{"formula": "AgCl2Rb", "sg": "Cmcm", "xc": "DFT-HSE06", "magnetic moment [μB/formula unit]": 0.00}
{"formula": "B2KO6Rb2Sc", "sg": "P-3m1", "xc": "DFT-r2SCAN", "magnetic moment [μB/formula unit]": 0.00}
{"formula": "CaSn4Te5", "sg": "R-3m", "xc": "DFT-r2SCAN", "magnetic moment [μB/formula unit]": 0.00}
{"formula": "orthorhombic ZnSnN2", "sg": "Pna21", "xc": "r2SCAN+rVV10", "magnetic moment [μB/formula unit]": 0.00}
{"formula": "Fe2Co3Sn", "sg": "P-3m1", "xc": "DFT-HSE06", "magnetic moment [μB/formula unit]": 11.00}
{"formula": "CHo2N2O2", "sg": "P-3m1", "xc": "PBEsol+SOC", "remark": "other calculations of this phase find no net moment", "magnetic moment [μB/formula unit]": 7.75}
{"formula": "AsCuGeSe", "sg": "Pmn21", "xc": "DFT-HSE06", "magnetic moment [μB/formula unit]": 0.00}
{"formula": "vacancy-ordered double perovskite cesium hexachloroplatinate", "sg": "Fm-3m", "xc": "HSEsol", "magnetic moment [μB/formula unit]": 0.00}
{"formula": "As3Ba4F4Mg4Sb", "sg": "P4mm", "xc": "DFT-r2SCAN", "magnetic moment [μB/formula unit]": 0.00}
{"formula": "Nb3Ge5", "sg": "C2/c", "xc": "DFT-r2SCAN", "magnetic moment [μB/formula unit]": 0.00}
{"formula": "In3Np", "sg": "Pm-3m", "xc": "DFT-r2SCAN", "magnetic moment [μB/formula unit]": 0.00}
{"formula": "Cr2GeO11Sc2", "sg": "R-3", "xc": "r2SCAN+rVV10", "magnetic moment [μB/formula unit]": 0.00}
{"formula": "Y2PdAs2", "sg": "P63mc", "xc": "DFT-r2SCAN", "magnetic moment [μB/formula unit]": 0.00}
{"formula": "Mn2MoNPt", "sg": "P4/mmm", "xc": "DFT-r2SCAN", "magnetic moment [μB/formula unit]": 0.00}
{"formula": "Au5FePdPt", "sg": "Pmm2", "xc": "optB88-vdW", "remark": "not the ground state", "magnetic moment [μB/formula unit]": 3.38}
{"formula": "CeMg2Si2", "sg": "P4/mmm", "xc": "DFT-r2SCAN", "magnetic moment [μB/formula unit]": 0.00}
{"formula": "AlNa3O4Rb2", "sg": "C2", "xc": "DFT-r2SCAN", "magnetic moment [μB/formula unit]": 0.00}
{"formula": "Al5AuSi4", "sg": "Pmma", "xc": "DFT-r2SCAN", "magnetic moment [μB/formula unit]": 0.00}
{"formula": "CP2Sc6", "sg": "P21/c", "xc": "DFT-r2SCAN", "magnetic moment [μB/formula unit]": 1.65}
{"formula": "NaCoSi2O6", "sg": "C2/c", "xc": "PBE+U", "magnetic moment [μB/formula unit]": 0.00}
{"formula": "Cr3N7Zr4", "sg": "C2/m", "xc": "DFT-PBEsol", "remark": "another spin order may be lower", "magnetic moment [μB/formula unit]": 7.10}
{"formula": "S2Se4Sn2V", "sg": "P3m1", "xc": "MS-B86bl", "remark": "another spin order may be lower", "magnetic moment [μB/formula unit]": 1.04}
{"formula": "F2LiMn3S4", "sg": "P-3m1", "xc": "LDA+U", "magnetic moment [μB/formula unit]": 12.00}
{"formula": "Sr3ZnTa2O9", "sg": "P-3m1", "xc": "DFT-r2SCAN", "magnetic moment [μB/formula unit]": 0.00}